DFT results

According to GW (G0W0 from r2SCAN), TaGaSr2O6 (I4/m, #87) has a calculated minimum direct energy gap of 6.32 eV, a quasiparticle renormalization factor Z at the VBM of 0.77, a quasi-particle pole strength at the conduction band bottom of 0.82, a calculated E_g (with SOC) of 6.21 eV and a calculated smallest same-k valence-to-conduction gap with SOC of 6.21 eV. When BeO (P63mc) is measured, the band gap is 10.6 eV. At the hybrid DFT (HSE06) level, BeO (P42/mnm) shows a calculated minimum direct energy gap of 9.18 eV. At the hybrid DFT (HSE06) level, AuMgF6 (C2/c, #15) shows a calculated minimum direct energy gap of 2.52 eV and a calculated E_g (with SOC) of 2.43 eV. According to GW (G0W0 from r2SCAN), InTa3O9 (P21/m) has a calculated minimum direct energy gap of 4.77 eV, a quasiparticle renormalization factor Z at the VBM of 0.75, a quasi-particle pole strength at the conduction band bottom of 0.81, a calculated E_g (with SOC) of 4.68 eV and a calculated smallest same-k valence-to-conduction gap with SOC of 4.75 eV. According to hybrid DFT (HSE06), ScK2P2S7 (P-1, #2) has a calculated minimum direct energy gap of 3.28 eV and a calculated E_g (with SOC) of 3.24 eV. At the hybrid DFT (HSE06) level, SrCaZnSbP (Cmc21) shows a calculated minimum direct energy gap of 1.38 eV, a calculated E_g (with SOC) of 0.61 eV and a calculated smallest same-k valence-to-conduction gap with SOC of 1.34 eV. At the hybrid DFT (HSE06) level, LiScNiSn (F-43m) shows a calculated minimum direct energy gap of 1.13 eV, a calculated E_g (with SOC) of 0.61 eV and a calculated smallest same-k valence-to-conduction gap with SOC of 1.10 eV. At the hybrid DFT (HSE06) level, Fr3NpCl6 (C2/m) shows a calculated minimum direct energy gap of 3.37 eV. In experiments on ZnCl2 (I-42d), the density is 2.91 g/cm³ (α). According to HSE06+D3, alpha-ZnCl2 has a calculated minimum direct energy gap of 5.57 eV, a density ρ of 3.12 g cm⁻³ and an energy above the convex hull of competing phases of -790 meV per atom. At the hybrid DFT (HSE06) level, AuMnCs2Se4 (Amm2, #38) shows a calculated minimum direct energy gap of 1.83 eV and a calculated E_g (with SOC) of 1.82 eV. According to optB86b-vdW, cubic CaCsCl3 has a calculated minimum direct energy gap of 5.69 eV. At the hybrid DFT (HSE06) level, Ca3MoO6 (P21/c) shows a calculated minimum direct energy gap of 4.00 eV and a calculated E_g (with SOC) of 3.79 eV.